Computed values

- Zn4ErSr (space group P6/mmm, hexagonal): linear response in r2SCAN electron-phonon coupling λ in r2SCAN 0.39